According to DFT-r2SCAN, LaAu2AlSi in P4/nmm has an energy above hull of 0.0 meV/atom, a cohesive energy of 4.61 eV/atom, a states at Fermi level of 0.35 per eV per atom, an unenhanced Sommerfeld coefficient of 4.15 mJ/(mol K²), a density of 9.69 g/cm³ and a formation energy with spin-orbit coupling of -0.834 eV/atom.
According to r2SCAN+rVV10, triclinic PHSeS in P1 has an energy above hull of 52 meV/atom, a cohesive energy of 3.00 eV/atom, a states at Fermi level of 0.01 per eV per atom, an unenhanced Sommerfeld coefficient of 0.08 mJ/(mol K²) and a density of 3.04 g/cm³.
At the DFT-r2SCAN level, orthorhombic Pt4AgZn8 in Pmm2 shows an energy above hull of 93 meV/atom, a cohesive energy of 3.25 eV/atom, a states at Fermi level of 0.24 per eV per atom, an unenhanced Sommerfeld coefficient of 7.3 mJ/(mol K²), a density of 12.13 g/cm³ and a formation energy with spin-orbit coupling of -0.358 eV/atom.
At the r2SCAN+rVV10 level, As3Se2 in R-3m shows an energy above hull of 70 meV/atom, a cohesive energy of 2.94 eV/atom, a states at Fermi level of 0.41 per eV per atom, an unenhanced Sommerfeld coefficient of 4.80 mJ/(mol K²) and a density of 5.66 g/cm³.
At the DFT-r2SCAN level, monoclinic Sc4RhIr in C2/c shows an energy above hull of 78 meV/atom, a cohesive energy of 5.53 eV/atom, a states at Fermi level of 0.87 per eV per atom, an unenhanced Sommerfeld coefficient of 12.24 mJ/(mol K²), a density of 6.40 g/cm³ and a formation energy with spin-orbit coupling of -0.747 eV/atom.
At the r2SCAN, harmonic level, tetragonal V2MnB2 in P4/mbm shows a vibrational entropy at 298 K by r2SCAN of 72.0 J/(mol K), a highest phonon at Γ without the LO shift by r2SCAN of 754 cm⁻¹, a most imaginary phonon (negative, or 0 if there is none) by r2SCAN of 0 cm⁻¹, a lowest optical phonon at Γ (negative if imaginary) by r2SCAN of 199 cm⁻¹, a mean phonon frequency by r2SCAN of 416 cm⁻¹ and a zero-point energy by r2SCAN of 77.4 meV per atom.
According to r2SCAN+U+rVV10, monoclinic Pb2MnInBr8 in P2/m has an energy above hull of 96 meV/atom, a states at Fermi level of 0.15 per eV per atom, an unenhanced Sommerfeld coefficient of 4.3 mJ/(mol K²), a density of 5.24 g/cm³ and a formation energy with spin-orbit coupling of -0.931 eV/atom.
According to DFT-r2SCAN, tetragonal MgRh2Al2 in P4/mbm has an energy above hull of 69 meV/atom, a cohesive energy of 4.82 eV/atom, a states at Fermi level of 0.29 per eV per atom, an unenhanced Sommerfeld coefficient of 3.40 mJ/(mol K²) and a density of 6.40 g/cm³.
According to DFT-r2SCAN, hexagonal TiTaSi in P-62m has an energy above hull of 24 meV/atom, a cohesive energy of 6.43 eV/atom, a states at Fermi level of 0.59 per eV per atom, an unenhanced Sommerfeld coefficient of 4.17 mJ/(mol K²), a density of 9.09 g/cm³ and a formation energy with spin-orbit coupling of -0.654 eV/atom.
According to DFT-r2SCAN, triclinic Li8Rh4O11 in P1 has an energy above hull of 51 meV/atom, a cohesive energy of 4.39 eV/atom, a states at Fermi level of 0.24 per eV per atom, an unenhanced Sommerfeld coefficient of 13.1 mJ/(mol K²) and a density of 5.07 g/cm³.
At the PET-MAD, harmonic, at constant volume, on a structure that the potential relaxed and DFT didn't level, monoclinic Lu2Zn2O5 in C2/m shows a harmonic heat capacity at 298 K by a learned potential of 183.6 J/(mol K).
According to DFT-r2SCAN, orthorhombic La5In2Ge2 in Cmce has an energy above hull of 90 meV/atom, a cohesive energy of 4.29 eV/atom, a states at Fermi level of 0.87 per eV per atom, an unenhanced Sommerfeld coefficient of 18.45 mJ/(mol K²) and a density of 6.35 g/cm³.
At the r2SCAN+rVV10 level, glassy 42.9Nb2O5–47.1HfO2–10TeO2 (mol%) (remark: a learned potential made the glass) shows a vibrational entropy at 300 K of 2.41 k_B per atom and a zero-point energy of 70.0 meV/atom.
At the DFT-r2SCAN level, Mg2Pd5GaSi2 in P4/mbm shows an energy above hull of 69 meV/atom, a cohesive energy of 4.22 eV/atom, a states at Fermi level of 0.31 per eV per atom, an unenhanced Sommerfeld coefficient of 7.4 mJ/(mol K²) and a density of 7.55 g/cm³.
According to r2SCAN+U+rVV10, Cs3FeBr5 in I4/mcm has an isochoric heat capacity (50 K) of 152.1 J/(mol K), an isochoric heat capacity (100 K) of 194.4 J/(mol K), an isochoric heat capacity (200 K) of 215.1 J/(mol K), an isochoric heat capacity (298 K) of 219.6 J/(mol K), an isochoric heat capacity (600 K) of 223.2 J/(mol K) and an isochoric heat capacity (1000 K) of 224.1 J/(mol K).
According to DFT-r2SCAN, orthorhombic SrAuSn in Pnma has an energy above hull of 0.0 meV/atom, a cohesive energy of 3.64 eV/atom, a states at Fermi level of 0.29 per eV per atom, an unenhanced Sommerfeld coefficient of 2.04 mJ/(mol K²), a density of 8.43 g/cm³ and a formation energy with spin-orbit coupling of -0.822 eV/atom.